Simulation summary

Task: estimate the MACE-MPA-0 (machine-learned potential) result for WAlO4 [No. 65] (+2.4% biaxial strain in the (010) plane) (remark: doubtful: it relaxed to a cell whose proportions differ from the given one's by over 8%).
Answer: lowest q = 0 optical phonon frequency ν_opt (minus sign if imaginary) 75.72 cm-1

Task: estimate the G0W0@r2SCAN result for half-Heusler VCoSb.
Answer: G0W0 electron lifetime at 2 eV 1.9 fs, hot-electron inelastic mean free path at 2 eV calculated with G0W0 0.7 nm, hot-electron inelastic mean free path at 5 eV calculated with G0W0 1.2 nm, quasihole lifetime at 2 eV from one-shot GW 4.4 fs and hot-hole inelastic mean free path λh at 2 eV from one-shot GW 0.8 nm

Q: What does r2SCAN give for Sn substituting for Ti in CaTi2O4 [Cmcm] (1 in 12)?
A: The substitution energy E_sub is 5.7 eV.

Q: What does r2SCAN give for MgNi4P2 [No. 136]?
A: The resistivity × MFP, worst axis is 17.3 ×10⁻¹⁶ Ω m².

Q: What does r2SCAN+U give for Ac3WO7 [No. 63]?
A: The E_above_hull is 41 meV atom⁻¹ and the mass density is 8.97 g/cm3.

Q: What does r2SCAN+rVV10 give for the 119Sn Mössbauer spectrum of KLiSn2Cl6 [No. 1]?
A: The site-averaged isomer shift δIS (CaSnO3 or SnO2 reference) is 3.64 mm/s.

Q: What does r2SCAN+rVV10 give for the (0001) surface of SrZrAs2 [R-3m] (ending in half a plane of Sr over As)?
A: The surface relaxation Δz of the outer Sr atoms (relative to the slab center, outward positive) is -0.33 angstrom.

Task: estimate the DD-RSH-CAM result for a Se vacancy (VSe) in HgCd3Se4 [No. 31] (site 2a at 0 0.83 0.13) (remark: further charges may be stable).
Answer: transition level (2+/0) above Ev 1.11 eV and transition level (2+/0) below Ec 0.45 eV